{"compound": "Cu2SnGeP4", "space_group": "I-4", "method": "MACE-MPA-0 (machine-learned potential)", "G_Hill [GPa]": 24.15, "Young's modulus (Voigt–Reuss–Hill average) [GPa]": 64.46, "stiffness matrix element C11 [GPa]": 81.95, "stiffness matrix element C12 [GPa]": 57.16, "stiffness matrix element C13 [GPa]": 53.60, "stiffness matrix element C33 [GPa]": 92.00}
{"compound": "hexagonal ZnSe", "system": "at 4 GPa", "measured": "ZnSe (F-43m) at ambient pressure: shear modulus = 29.1 GPa, Young's modulus = 67.2 GPa (polycrystal, 298 K, chemical vapour deposited)", "method": "DFT (PBEsol)", "G_Hill [GPa]": 27.35, "Young's modulus (Voigt–Reuss–Hill average) [GPa]": 73.86, "stiffness matrix element C11 [GPa]": 120.6, "stiffness matrix element C12 [GPa]": 67.84, "stiffness matrix element C13 [GPa]": 54.76}
{"compound": "RbCd5", "space_group": "P6/mmm", "method": "PET-MAD-S 1.6 (machine-learned potential)", "G_Hill [GPa]": 14.06, "Young's modulus (Voigt–Reuss–Hill average) [GPa]": 36.66, "stiffness matrix element C11 [GPa]": 41.16, "stiffness matrix element C12 [GPa]": 18.54, "stiffness matrix element C13 [GPa]": 25.99, "stiffness matrix element C33 [GPa]": 71.68}
{"compound": "LaSi2NbO8", "space_group": "I-4m2", "method": "r2SCAN meta-GGA", "G_Hill [GPa]": 69.32, "Young's modulus (Voigt–Reuss–Hill average) [GPa]": 185.2, "stiffness matrix element C11 [GPa]": 341.3, "stiffness matrix element C12 [GPa]": 51.21, "stiffness matrix element C13 [GPa]": 126.0}
{"compound": "ZrRuGa", "space_group": "Imma", "method": "PET-OMat-S (machine-learned potential)", "G_Hill [GPa]": 47.99, "Young's modulus (Voigt–Reuss–Hill average) [GPa]": 129.9, "Poisson's ratio (Voigt–Reuss–Hill average)": 0.354, "longitudinal wave speed cL in a polycrystal [km s⁻¹]": 4.959, "S-wave velocity of the polycrystalline material [km s⁻¹]": 2.360, "θD from elastic constants [K]": 308.4}
{"compound": "Ti2NbGa2", "space_group": "P4/mbm", "method": "PET-OMat-S (machine-learned potential)", "G_Hill [GPa]": 63.39, "Young's modulus (Voigt–Reuss–Hill average) [GPa]": 163.6, "stiffness matrix element C11 [GPa]": 214.2, "stiffness matrix element C12 [GPa]": 87.59, "stiffness matrix element C13 [GPa]": 105.6, "stiffness matrix element C33 [GPa]": 152.9}
{"compound": "CdHgZnTe3", "space_group": "P3m1", "method": "PET-MAD-S 1.6 (machine-learned potential)", "G_Hill [GPa]": 15.60, "Young's modulus (Voigt–Reuss–Hill average) [GPa]": 41.53, "stiffness matrix element C11 [GPa]": 64.15, "stiffness matrix element C12 [GPa]": 29.15, "stiffness matrix element C13 [GPa]": 27.23, "stiffness matrix element C33 [GPa]": 74.42}
{"compound": "Mg2CdHg5Se2Te6", "space_group": "P1", "method": "PET-MAD-S 1.6+D3(BJ) (machine-learned potential)", "G_Hill [GPa]": 11.56, "Young's modulus (Voigt–Reuss–Hill average) [GPa]": 31.71, "maximum zone-centre vibrational frequency of the computational cell [1/cm]": 278.4, "ΔE_mix vs. Cm MgCd3SeTe3 and Cm MgHg3SeTe3 [meV per atom]": -2.049, "Poisson's ratio (Voigt–Reuss–Hill average)": 0.371, "longitudinal wave speed cL in a polycrystal [km s⁻¹]": 2.932}
{"compound": "Cd2Pd6B", "space_group": "Fm-3m", "method": "PET-MAD-S 1.6 (machine-learned potential)", "G_Hill [GPa]": 52.26, "Young's modulus (Voigt–Reuss–Hill average) [GPa]": 140.0, "stiffness matrix element C11 [GPa]": 198.6, "stiffness matrix element C12 [GPa]": 118.7, "stiffness matrix element C44 [GPa]": 62.54, "Poisson's ratio (Voigt–Reuss–Hill average)": 0.339}
{"compound": "Sc4SbAs3", "space_group": "Pm-3m", "method": "DFT (PBEsol)", "G_Hill [GPa]": 49.83, "Young's modulus (Voigt–Reuss–Hill average) [GPa]": 125.1, "maximum zone-centre vibrational frequency of the computational cell [1/cm]": 295.0, "ΔE_mix vs. Fm-3m ScSb and Fm-3m ScAs [meV per atom]": 50.99, "Poisson's ratio (Voigt–Reuss–Hill average)": 0.255, "longitudinal wave speed cL in a polycrystal [km s⁻¹]": 5.412}
{"compound": "AuPO4", "space_group": "I-4", "method": "PET-MAD-S 1.6 (machine-learned potential)", "G_Hill [GPa]": 49.01, "Young's modulus (Voigt–Reuss–Hill average) [GPa]": 118.5, "stiffness matrix element C11 [GPa]": 246.2, "stiffness matrix element C12 [GPa]": -53.96, "stiffness matrix element C13 [GPa]": 46.17, "stiffness matrix element C33 [GPa]": 73.82}
{"compound": "BaSrSn", "space_group": "P4/nmm", "method": "PET-OMat-S (machine-learned potential)", "G_Hill [GPa]": 12.15, "Young's modulus (Voigt–Reuss–Hill average) [GPa]": 30.40, "stiffness matrix element C11 [GPa]": 38.59, "stiffness matrix element C12 [GPa]": 5.40, "stiffness matrix element C13 [GPa]": 13.78, "stiffness matrix element C33 [GPa]": 41.91}
{"compound": "YPdGa2Al4", "space_group": "P4/mmm", "method": "MACE-MPA-0 (machine-learned potential)", "G_Hill [GPa]": 41.26, "Young's modulus (Voigt–Reuss–Hill average) [GPa]": 107.7, "stiffness matrix element C11 [GPa]": 137.0, "stiffness matrix element C12 [GPa]": 61.52, "stiffness matrix element C13 [GPa]": 74.35, "stiffness matrix element C33 [GPa]": 137.2}
{"compound": "Hg5S4Se", "space_group": "I-4", "method": "DFT (PBEsol)", "G_Hill [GPa]": 15.43, "Young's modulus (Voigt–Reuss–Hill average) [GPa]": 42.54, "stiffness matrix element C11 [GPa]": 74.78, "stiffness matrix element C12 [GPa]": 47.23, "stiffness matrix element C13 [GPa]": 52.94, "stiffness matrix element C33 [GPa]": 69.21}
{"compound": "CaMoSe4", "space_group": "I41/a", "method": "DFT (PBEsol)", "G_Hill [GPa]": 7.89, "Young's modulus (Voigt–Reuss–Hill average) [GPa]": 22.13, "stiffness matrix element C11 [GPa]": 60.03, "stiffness matrix element C12 [GPa]": 31.95, "stiffness matrix element C13 [GPa]": 29.67, "stiffness matrix element C33 [GPa]": 41.98}
{"compound": "Zn2SnSiP4", "space_group": "I-4", "method": "PET-MAD-S 1.6 (machine-learned potential)", "G_Hill [GPa]": 44.80, "Young's modulus (Voigt–Reuss–Hill average) [GPa]": 111.6, "stiffness matrix element C11 [GPa]": 112.1, "stiffness matrix element C12 [GPa]": 51.69, "stiffness matrix element C13 [GPa]": 53.92, "stiffness matrix element C33 [GPa]": 113.3}
{"compound": "CrCl2", "space_group": "Cmc21", "method": "rVV10", "remark": "not the ground state", "G_Hill [GPa]": 10.64, "Young's modulus (Voigt–Reuss–Hill average) [GPa]": 27.56, "Poisson's ratio (Voigt–Reuss–Hill average)": 0.295}
{"compound": "Nb4CN3", "space_group": "Pm", "method": "MACE-MPA-0 (machine-learned potential)", "G_Hill [GPa]": 62.53, "Young's modulus (Voigt–Reuss–Hill average) [GPa]": 172.9, "Poisson's ratio (Voigt–Reuss–Hill average)": 0.383, "longitudinal wave speed cL in a polycrystal [km s⁻¹]": 6.697, "S-wave velocity of the polycrystalline material [km s⁻¹]": 2.922, "θD from elastic constants [K]": 428.3}
{"compound": "Sn6S2Se3Te", "space_group": "C2/m", "method": "DFT (PBEsol)", "G_Hill [GPa]": 28.09, "Young's modulus (Voigt–Reuss–Hill average) [GPa]": 71.89, "Poisson's ratio (Voigt–Reuss–Hill average)": 0.280, "longitudinal wave speed cL in a polycrystal [km s⁻¹]": 3.900, "S-wave velocity of the polycrystalline material [km s⁻¹]": 2.157, "θD from elastic constants [K]": 241.1}
{"compound": "Ag3PSe4", "space_group": "P-43m", "method": "SevenNet-l3i5 (machine-learned potential)", "G_Hill [GPa]": 9.49, "Young's modulus (Voigt–Reuss–Hill average) [GPa]": 26.41, "stiffness matrix element C11 [GPa]": 50.33, "stiffness matrix element C12 [GPa]": 35.30, "stiffness matrix element C44 [GPa]": 11.10, "Poisson's ratio (Voigt–Reuss–Hill average)": 0.391}
{"compound": "Cu2GaInO4", "space_group": "P-3m1", "method": "DFT (PBEsol)", "G_Hill [GPa]": 43.60, "Young's modulus (Voigt–Reuss–Hill average) [GPa]": 118.9, "stiffness matrix element C11 [GPa]": 187.8, "stiffness matrix element C12 [GPa]": 85.86, "stiffness matrix element C13 [GPa]": 110.6}
{"compound": "Li5TlO4", "space_group": "P2/m", "method": "SevenNet-l3i5 (machine-learned potential)", "G_Hill [GPa]": 40.91, "Young's modulus (Voigt–Reuss–Hill average) [GPa]": 103.5, "Poisson's ratio (Voigt–Reuss–Hill average)": 0.265, "longitudinal wave speed cL in a polycrystal [km s⁻¹]": 5.058, "S-wave velocity of the polycrystalline material [km s⁻¹]": 2.859, "θD from elastic constants [K]": 438.6}
{"compound": "MgLa4Cu", "space_group": "P4/mmm", "method": "PET-OMAD-S (machine-learned potential)", "remark": "doubtful: it relaxed to a cell whose proportions differ from the given one's by over 8%", "G_Hill [GPa]": 10.41, "Young's modulus (Voigt–Reuss–Hill average) [GPa]": 28.28, "stiffness matrix element C11 [GPa]": 45.19, "stiffness matrix element C12 [GPa]": 26.03, "stiffness matrix element C13 [GPa]": 28.70, "stiffness matrix element C33 [GPa]": 40.98}
{"compound": "V4Mn5Os", "space_group": "Cmmm", "method": "PET-OMat-S (machine-learned potential)", "G_Hill [GPa]": 102.3, "Young's modulus (Voigt–Reuss–Hill average) [GPa]": 259.8, "maximum zone-centre vibrational frequency of the computational cell [1/cm]": 310.8, "ΔE_mix vs. I4/mmm V2Mn3 and I4/mmm V2Os3 [meV per atom]": -15.79, "Poisson's ratio (Voigt–Reuss–Hill average)": 0.270, "longitudinal wave speed cL in a polycrystal [km s⁻¹]": 5.972}